Ba2SH2 (P-3m1, no. 164) | SCAN+rVV10 | unit-cell volume (Z = 1) 127.6 Å³
LiCuFe2F8 (P-1, no. 2) | r2SCAN+U | unit-cell volume 136.0 Å³ | number of formula units Z 1 | volume per atom 11.33 Å³
MgTa2O6 (magnesium ditantalate) (P42/mnm, no. 136) | GGA-PBEsol | unit-cell volume (Z = 2) 205.3 Å³
HfMoCu (P4/nmm, no. 129) | HSE06 hybrid DFT | unit-cell volume (6 atoms) 97.41 Å³
CsNbMoO6 (Ima2) | r2SCAN meta-GGA | unit-cell volume 574.9 Å³ | number of formula units Z 4
Ag3AuIn2(SO4)6 (C2/m, no. 12) | r2SCANh | unit-cell volume (Z = 2) 972.0 Å³ | volume per atom 13.50 Å³
MgCo3 (Cmcm, no. 63) | r2SCAN meta-GGA | unit-cell volume (Z = 4) 208.0 Å³ | volume per atom 13.00 Å³
tetragonal tin difluoride | r2SCAN+rVV10 | unit-cell volume (Z = 4) 208.3 Å³
Cu5Ge4 (C2, no. 5) | r2SCAN meta-GGA | unit-cell volume 792.2 Å³ | number of formula units Z 6
Sc2Ta3Ir5 (Cmcm, no. 63) | r2SCAN meta-GGA | unit-cell volume 658.8 Å³ | number of formula units Z 4
HgCdSe2 (P3m1, no. 156) | Stillinger-Weber (force field) | unit-cell volume 111.6 Å³ | number of formula units Z 1
ZrMnSb (P4/nmm, no. 129) | GGA-PBEsol | unit-cell volume 110.2 Å³ | number of formula units Z 2
C54 titanium disilicide (Fddd, no. 70) | SOGGA | unit-cell volume (Z = 8) 327.5 Å³
GeBr2 (Fd-3m) | r2SCAN meta-GGA | unit-cell volume 1478 Å³ | number of formula units Z 16
SrRhGe3 (I4mm, no. 107) | GGA-PBEsol | unit-cell volume (Z = 2) 197.3 Å³
InGa3PAs3 (R3m) | GAM | unit-cell volume (hexagonal axes) 605.0 Å³ | number of formula units Z 3
Ta2Se2S (P21/m, no. 11) | r2SCAN meta-GGA | unit-cell volume (10 atoms) 195.3 Å³ | volume per atom 19.53 Å³
MgSiO3 (magnesium metasilicate) (C2/m, no. 12) | GGA-PBE | unit-cell volume (Z = 4) 206.8 Å³
RhAuZn6 (Fmmm, no. 69) | r2SCAN meta-GGA | unit-cell volume 457.6 Å³ | number of atoms in the cell 32
ordered Ba0.5Ca0.5As (P-6m2, no. 187) | SCAN | unit-cell volume 125.7 Å³ | number of atoms in the cell 4
Zn2SiO4 (zinc orthosilicate) (R-3, no. 148) | PET-OMATPES (a learned potential that was trained on r2SCAN), at its own relaxed structure and not DFT's | unit-cell volume (hexagonal axes) 1569 Å³ | number of atoms in the cell 126
zinc-blende ZnS (F-43m) | WC | unit-cell volume (8 atoms) 157.9 Å³ | volume per atom 19.74 Å³
Li5Zr3S8 (R-3m, no. 166) | r2SCAN meta-GGA | unit-cell volume (hexagonal axes, Z = 3) 853.4 Å³ | volume per atom 17.78 Å³
K2MgPu3O12 (P-1, no. 2) | r2SCAN meta-GGA | unit-cell volume (18 atoms) 310.5 Å³
TiTaMo2Ge2 (P4mm, no. 99) | DFT-LDA | unit-cell volume (6 atoms) 93.38 Å³
CdSiO3 (cadmium metasilicate) (R-3c, no. 167) | mBEEF | unit-cell volume (hexagonal axes, 30 atoms) 277.0 Å³
ordered TlGaSeTe0.5S0.5 (Fmm2, no. 42) | GGA-PBE | unit-cell volume 914.3 Å³ | number of atoms in the cell 32 | volume per atom 28.57 Å³
Sc3VRu4 (P4/mmm, no. 123) | optB86b-vdW | unit-cell volume (Z = 1) 123.2 Å³
Nb2RuCo (P4/mmm, no. 123) | HISS | unit-cell volume 58.76 Å³ | number of formula units Z 1
IrAuZn2Ge2 (R3m) | PET-OMat-S (machine-learned potential) | unit-cell volume (hexagonal axes, Z = 3) 333.0 Å³ | volume per atom 18.50 Å³
AlRhPdZn (Imm2) | optPBE-vdW | unit-cell volume (8 atoms) 113.0 Å³ | volume per atom 14.13 Å³
Na5Pt2H6Cl (I-4m2, no. 119) | GGA-PBEsol | unit-cell volume (Z = 2) 387.2 Å³